compound; symmetry; theory; remark; result
W14Os3Ir15; P21/m; r2SCAN; -; conventional cell volume (Z = 2) 945.3 Å³
trigonal selenium; P3221; optB88-vdW; -; "conventional cell volume 78.72 Å³; number of atoms in the cell 3; volume per atom 26.24 Å³"
TiO2 (titanium dioxide); I41/amd; LDA; -; "conventional cell volume 283.1 Å³; number of formula units Z 4"
MgSO4 (magnesium sulfate); F-43m; r2SCAN; -; conventional cell volume (24 atoms) 470.2 Å³
CuZn2Al; Pmm2; r2SCAN; -; "conventional cell volume 54.24 Å³; number of atoms in the cell 4"
Ba2TaSnO6; P4/mmm; SevenNet-l3i5 (machine-learned potential); -; "conventional cell volume 147.5 Å³; number of formula units Z 1"
Zr12Co5Bi; Immm; r2SCAN; -; "conventional cell volume 717.5 Å³; number of formula units Z 2"
GaSb; P4/nmm; rev-vdW-DF2; -; "conventional cell volume 94.95 Å³; number of formula units Z 2; volume per atom 23.74 Å³"
KNO2; Cm; MS-B86bl; -; "conventional cell volume 166.9 Å³; number of formula units Z 2"
Ba3CaZn2N4; Amm2; PBE; -; "conventional cell volume 429.8 Å³; number of formula units Z 2"
Na4TaNb3N8; P-4; PBEsol; -; "conventional cell volume 248.0 Å³; number of atoms in the cell 16"
La3Ni2N3Sb2; I4/mmm; PET-OMat-S (machine-learned potential); -; "conventional cell volume 370.4 Å³; number of formula units Z 2"
Co5PtCu; I4mm; EAM (force field); -; "conventional cell volume 164.2 Å³; number of atoms in the cell 14"
C2O2N2S2; C2/c; r²SCAN+D4; -; "conventional cell volume 452.8 Å³; number of atoms in the cell 32"
AgAuSb2Te2; Cm; PBEsol; -; "conventional cell volume (12 atoms) 316.2 Å³; volume per atom 26.35 Å³"
BaCaHf2O6; I-42m; PBE; -; conventional cell volume (20 atoms) 279.4 Å³
Sr2Ga3Ge; Pmm2; PET-OMat-S (machine-learned potential); -; "conventional cell volume 155.2 Å³; number of formula units Z 1; volume per atom 25.87 Å³"
HfB2O5; P21/c; r2SCAN; -; "conventional cell volume 271.7 Å³; number of formula units Z 4"
SiC3; P-4m2; MS2; -; "conventional cell volume 31.90 Å³; number of formula units Z 1; volume per atom 7.974 Å³"
HfO2 (hafnium oxide); Pca21; PW91; -; conventional cell volume (Z = 4) 135.0 Å³
Pd2NiSi4; C2/m; PBEsol; doubtful: it relaxed to a cell whose proportions differ from the given one's by over 8%; "conventional cell volume 204.5 Å³; number of formula units Z 2"
IrPt; I41/amd; HISS; -; "conventional cell volume 114.8 Å³; number of atoms in the cell 8; volume per atom 14.35 Å³"
WHfC2; P-6m2; SevenNet-0 (machine-learned potential); -; conventional cell volume (Z = 1) 46.68 Å³
Cu3ZnScS4; R3m; r2SCAN; -; "conventional cell volume (hexagonal axes, Z = 3) 477.1 Å³; volume per atom 17.67 Å³"
Cs2CdGeS4; I-4; r2SCAN; -; conventional cell volume (Z = 2) 492.7 Å³
SnSi3O8; R3m; SevenNet-0 (machine-learned potential); -; "conventional cell volume (hexagonal axes) 713.2 Å³; number of formula units Z 3"
LaPd2GeSb; P4/nmm; MACE-MPA-0 (machine-learned potential); -; "conventional cell volume 214.2 Å³; number of atoms in the cell 10; volume per atom 21.42 Å³"
AgCaP; P-62m; PET-OMAD-S+D3(BJ) (machine-learned potential); -; "conventional cell volume 163.7 Å³; number of atoms in the cell 9; volume per atom 18.19 Å³"
CaLaIr4As4; P4/mmm; PBEsol; -; "conventional cell volume (Z = 1) 188.6 Å³; volume per atom 18.86 Å³"
Pd2Au2Zn; I4/mmm; PET-OMAD-S (machine-learned potential); -; "conventional cell volume 151.3 Å³; number of formula units Z 2"
ScPb2BiO6; P21/c; r²SCAN+rVV10; -; "conventional cell volume 278.3 Å³; number of formula units Z 2; volume per atom 13.91 Å³"
Na2CuCoF6; P21/c; r2SCAN; -; "conventional cell volume 230.2 Å³; number of formula units Z 2; volume per atom 11.51 Å³"